DFT results

Within DFT-PBEsol, ilmenite LiNbO3 (under biaxial strain of +0.5% in the (0001) plane) is found to have a wavenumber of the lowest-lying optical phonon at the Brillouin zone centre (negative if imaginary) of 167.4 cm-1, an average high-frequency dielectric constant of 4.484, a directionally averaged long-wavelength refractive index of 2.118 and a birefringence Δn (ne − no) of -0.422. In experiments on unstrained LiNbO3 (R3c), the electronic permittivity is 4.5 (single crystal, at 1060 nm, square of refractive index at 1.06 um), the refractive index is 2.21 (at 1550 nm) and the size of the birefringence is 0.09 (single crystal, at 589 nm). amorphous 97.4HfO2-2.6La2O3 (mol%) was studied in r2SCAN+rVV10 (remark: a learned potential made the glass; this method failed its lab check; its conductivities tend to be low), where its Allen–Feldman thermal conductivity κAF at T = 100 K equals 0.413 W/m·K, its Allen–Feldman thermal conductivity κAF at T = 150 K equals 0.566 W/m·K, its Allen–Feldman thermal conductivity κAF at T = 200 K equals 0.684 W/m·K, its Allen–Feldman thermal conductivity κAF at T = 250 K equals 0.770 W/m·K, its Allen–Feldman thermal conductivity κAF at T = 400 K equals 0.910 W/m·K and its Allen–Feldman thermal conductivity κAF at T = 500 K equals 0.953 W/m·K. Nb4Rh5Zn (space group P4/mmm) was studied in DFT-r2SCAN, where its shear modulus equals 80.8 GPa, its Young modulus equals 217 GPa, its Poisson's ratio ν equals 0.34, its density equals 10.4 g/cm³, its bulk modulus under hydrostatic loading equals 226 GPa and its universal elastic anisotropy index equals 0.55. Within DFT-r2SCAN, MgTiRhIr (space group F-43m) is found to have a colour parameter L* of 76, a CIELAB a* of 1, a b* of 1 and a chroma in the CIE L*a*b* colour space of 1. Be2Cd3SSe4 (space group I-4m2) was studied in DFT-PBEsol, where its density equals 5.179 g/cm³, its mean nearest-neighbour (NN) spacing equals 2.421 Å, its cell parameter a equals 3.917 Å, its unit-cell edge length c equals 29.39 Å and its mean distance between the cadmium site and the 4 closest atoms equals 2.601 Å. paramontroseite VO2 (space group Pnma) (under biaxial strain of -2.4% in the (010) plane) was studied in DFT-r2SCAN, where its total magnetic moment per atom equals 0.33 μB per atom. CB electrons in ZnBeSe2 (space group Cm) was studied in HSE06+SOC, where its (S²σ/τ)_max at T = 300 K equals 11 ×10¹⁰ W/(m K² s), its (S²σ/τ)_max at T = 600 K equals 32 ×10¹⁰ W/(m K² s) and its (S²σ/τ)_max at T = 900 K equals 56 ×10¹⁰ W/(m K² s). TiNi12Zn3 (space group P4/mmm) was studied in r2SCAN+SOC, where its orbital magnetic moment of titanium with spins along c equals -0.003 μ_B and its orbital moment of Ti for a-axis magnetisation equals -0.003 μ_B. La2RuRhGe4 (space group Pm) was studied in DFT-r2SCAN, where its calculated VBM–CBM gap equals 0.00 eV. C14H14N2S3 (space group P-1) was studied in r2SCAN+rVV10, where its electron DOS mass mde equals 3.2 m_e, its NC (300 K) equals 1.4e+20 per cm³, its CB1–CB2 separation equals 0.21 eV, its hole eff. mass equals 1.7 m_e, its valence band DOS mass equals 3.7 m_e and its effective density of states for holes at T = 300 K equals 1.8e+20 per cm³. Li2BaBr4 (space group I-42d) was studied in r2SCAN+rVV10, where its mean atoms-in-molecules (AIM) basin volume for Li equals 4.0 Å3, its mean atoms-in-molecules (AIM) basin volume for Ba equals 26.9 Å3 and its mean atoms-in-molecules (AIM) basin volume for Br equals 42.5 Å3. K3NpO4(OH)2·2H2O (space group P21/c) was studied in DFT-r2SCAN, where its neptunium electric field gradient (Vzz) equals -64.8 ×10²¹ V/m² and its asymmetry parameter of the electric field gradient at Np equals 0.61. Electrons in NaLa(SO4)2 (space group P-1) was studied in HSE06+SOC (remark: The electrons are so heavy that they may hop rather than move in bands, which the calculation assumes), where its Seebeck coefficient (1e+18 cm⁻³ doping, 300 K) equals -753 μV/K, its Seebeck coefficient (1e+19 cm⁻³ doping, 300 K) equals -555 μV/K and its Seebeck coefficient (1e+20 cm⁻³ doping, 300 K) equals -356 μV/K. C12H8Cl3NO2S (space group P-1) was studied in r2SCAN+rVV10, where its elastic constant C44 equals 1.7 GPa, its elastic constant C55 equals 5.1 GPa, its elastic constant C66 equals 7.2 GPa, its elastic constant C14 equals -2.1 GPa, its elastic constant C15 equals -2.6 GPa and its elastic constant C16 equals 0.9 GPa. Within r2SCAN+SOC, CB electrons in Ag4(SO4)Te (space group P2_13) is found to have a Seebeck coefficient (1e+18 cm⁻³ doping, 300 K) of -356 μV/K, a Seebeck coefficient (1e+19 cm⁻³ doping, 300 K) of -171 μV/K and a Seebeck coefficient (1e+20 cm⁻³ doping, 300 K) of -50 μV/K. Rh2Au (space group P-3m1) was studied in DFT (LDA), where its enthalpy of formation equals 0.15 eV per atom. NiSO4 (space group Cmcm) was studied in DFT-r2SCAN, where its spin magnetic moment μS on the nickel atom equals 1.68 μ_B. As measured, it has an ordered moment of 2.1 μB (CrVO4 type, for Ni, neutron diffraction). Within DFT-r2SCAN, MgRu5Si4 (space group P4/mmm) is found to have a colour parameter L* of 68, a CIELAB a* of -1, a b* of -3 and a chroma in the CIE L*a*b* colour space of 3. FrLuSe2 (space group R-3m) was studied in r2SCAN+rVV10 shifted to the HSE06 gap, where its calculated offset of the absorption onset above the band gap equals 0.38 eV, its E_onset (direct absorption, α = 10/μm) equals 3.37 eV, its α at 589 nm (direct transitions only) equals 0.00 per μm and its ideal solar conversion efficiency of a 0.5 micron thick PV cell without phonon-assisted absorption equals 4.7 %. BaNb2O3(PO4)2 (space group R-3c) was studied in DFT-r2SCAN, where its E(VB) − E(VB−1) equals 0.00 eV. Within Boltzmann equation in r2SCAN+rVV10, Be2SiAs2Te (space group I-4m2) (temperature: 300) is found to have a mean phonon thermal conductivity κph at 300 K calculated using r2SCAN with van der Waals corrections of 77.6 W/m·K, a smallest principal value of the lattice thermal conductivity tensor at 300 K from the Boltzmann transport equation with r²SCAN of 44.59 W/m·K, a κL,max/κL,min at 300 K (r2SCAN, BTE) of 2.11, a ⟨Γ/ω⟩ (phonon BTE, r2SCAN, 300 K) of 0.21 % and a fractional contribution of intermode tunnelling to κph at T = 300 K from the phonon Boltzmann equation in r2SCAN of 0.06 %. Ti3Ga2Al3 (space group Pmmm) was studied in DFT-r2SCAN, where its mean atoms-in-molecules (AIM) basin volume for Ti equals 12.3 Å3, its mean atoms-in-molecules (AIM) basin volume for Ga equals 20.9 Å3 and its mean atoms-in-molecules (AIM) basin volume for Al equals 15.3 Å3. C8H16Au2N8Zn (space group C2/m) was studied in r2SCAN+rVV10, where its cV(298 K) equals 0.571 kJ/(kg K). Ti5NbSn2 (space group P-4m2) was studied in DFT-r2SCAN, where its volume magnetization μ0M equals 0.36 T and its P(EF) equals 31 %. CaFeSn2O6 (space group P4_2/nmc) (at a temperature of 600 K) was studied in r2SCAN+U, where its phonon frequency at which cumulative κ_lat reaches 50% of the total equals 61 cm-1 and its phonon frequency at which cumulative κ_lat reaches 90% of the total equals 389 cm-1. Within r2SCAN+rVV10, La6GeBi2Te3 (space group C2/m) is found to have a bulk modulus B of 57 GPa. Hf4NiGe (space group I422) was studied in DFT-r2SCAN, where its bare conduction-electron plasma energy Ep equals 3.14 eV, its minimum Drude plasma frequency over polarization directions equals 2.59 eV, its position of the lowest plasmon resonance equals 17.25 eV, its Q_LSP (−ε′/ε″) at 633 nm equals 0.40, its solar absorptance of an opaque sample equals 40 % and its visible light transmittance of a 10 nm film equals 33 %. Pt5Ag3 (space group R-3m) was studied in DFT-PBEsol, where its wavenumber of the lowest-lying optical phonon at the Brillouin zone centre (negative if imaginary) equals 80.85 cm-1, its phonon-limited in-plane resistivity ρab at 300 K equals 6.574 μΩ cm, its c-axis ρe-ph at 300 K equals 8.477 μΩ cm, its electron-phonon coupling strength λ equals 0.227 and its electronic mean free path ℓ at 300 K equals 12.47 nm. Within DFT-r2SCAN, La2MgIr3Ga4 (space group P-4m2) is found to have a calculated VBM–CBM gap of 0.00 eV. Within DFT-HSE06, LiMgPtP (space group F-43m) is found to have a DOS near EF (about ±0.2 eV) of 0.081 states/eV per atom. Within DFT-r2SCAN, NiSi2 on AlN(000-1) is found to have an energy per unit interface area of 1.78 J m-2. Within DFT-r2SCAN, Ag3Au4Ge (space group I4/mmm) is found to have an ε2^inter(3 eV) of 7.4 and an ε2^inter(5 eV) of 4.9.